DFT results

crystal; symmetry; method; result
Sr2InNbO6; Amm2; SevenNet-0 (machine-learned potential); cell volume V (20 atoms) 290.3 Å³
Ni9Pt; I4/mmm; r2SCAN meta-GGA; "unit-cell volume 231.4 Å³; number of formula units Z 2"
SrMg2Ti2O7; Imm2; HSE06 hybrid DFT; "volume of the conventional unit cell 265.7 Å³; number of formula units Z 2"
Nb6Mo5Cu; Immm, orthorhombic; r2SCAN meta-GGA; "volume of the conventional unit cell 395.0 Å³; number of atoms in the cell 24; volume per atom 16.46 Å³"
Ba2OTe; P4/nmm; r2SCAN+rVV10; unit cell volume (8 atoms) 253.6 Å³
ordered GaP0.2As0.8; I-4m2, tetragonal; LAK; volume of the unit cell (20 atoms) 466.2 Å³
Al2NP; P3m1, trigonal; MACE-MPA-0 (machine-learned potential); unit cell volume (Z = 1) 60.80 Å³
HfB2O5; P21/c; r2SCAN meta-GGA; conventional cell volume (Z = 4) 271.7 Å³
FeCu2Al4; R3m, rhombohedral; MACE-MPA-0 (machine-learned potential); "unit cell volume (hexagonal axes) 579.8 Å³; number of formula units Z 6"
Sn; P6/mmm; DFT-LDA; "cell volume V 26.02 Å³; number of atoms in the cell 1"
Cd2Zn3S3Se2; R3m, rhombohedral; DFT (PBEsol); "cell volume V (hexagonal axes) 675.2 Å³; number of atoms in the cell 30"
Ba2GaAl; R3m; r2SCAN meta-GGA; "unit cell volume (hexagonal axes) 487.5 Å³; number of formula units Z 3; volume per atom 40.63 Å³"
CdTe; Pbam, orthorhombic; HSE06+D3; "unit cell volume 526.6 Å³; number of formula units Z 8"
Ca5Pd2; C2/c, monoclinic; r2SCAN meta-GGA; "cell volume 842.5 Å³; number of atoms in the cell 28"
beta-cristobalite SiO2; Fd-3m, cubic; r2SCAN+D3(BJ); "conventional cell volume 410.8 Å³; number of formula units Z 8; volume per atom 17.12 Å³"
Hg3GaOF7; P3m1, trigonal; r2SCAN+D4; "unit cell volume 183.7 Å³; number of formula units Z 1"
TaNb2W5; I4/mmm; r2SCAN meta-GGA; cell volume (16 atoms) 264.8 Å³
Rb4HCl3; Cmmm; MACE-MPA-0 (machine-learned potential); "unit cell volume 560.4 Å³; number of atoms in the cell 16"
ordered Sn0.5Si0.5O2; I4_1md, tetragonal; MACE-MPA-0 (machine-learned potential); "unit cell volume (24 atoms) 247.6 Å³; volume per atom 10.32 Å³"
Au5Zn2; C2/c; SevenNet-0 (machine-learned potential); volume of the conventional unit cell (Z = 4) 484.0 Å³
PtPd; I4_1/amd, tetragonal; SOGGA; "cell volume V 116.4 Å³; number of atoms in the cell 8; volume per atom 14.55 Å³"
Ta2Au; I4/mmm; r2SCAN meta-GGA; "unit cell volume 105.4 Å³; number of atoms in the cell 6"
Ta3SiC; Cmcm; r2SCAN meta-GGA; volume of the unit cell (Z = 4) 283.2 Å³
Ni2FeAlV2O8; C2/m; r2SCAN+U; cell volume V (Z = 2) 287.3 Å³
Cs2PdI2Br4; I4/mmm, tetragonal; r2SCAN+rVV10; "unit cell volume 629.1 Å³; number of atoms in the cell 18"
Li2IrSi3; P63/mmc; r2SCAN meta-GGA; "unit cell volume 169.2 Å³; number of atoms in the cell 12"
YbVO3; Pnma, orthorhombic; r2SCAN+U; "unit-cell volume (Z = 4) 219.2 Å³; volume per atom 10.96 Å³"
La3PdZn; C2/m, monoclinic; DFT (PBEsol); conventional cell volume (20 atoms) 520.8 Å³
Zn2ZrS4; P4_122, tetragonal; r2SCAN+rVV10; "volume of the conventional unit cell (28 atoms) 559.4 Å³; volume per atom 19.98 Å³"
Ti; Fm-3m, cubic; DFT (PBE); "volume of the unit cell 69.55 Å³; number of atoms in the cell 4"
ZnTe; F-43m, cubic; PET-MAD-S 1.6 (machine-learned potential); "cell volume 228.2 Å³; number of formula units Z 4"
Ag2CuSn; P21/m; MACE-MPA-0 (machine-learned potential); unit cell volume (Z = 2) 142.6 Å³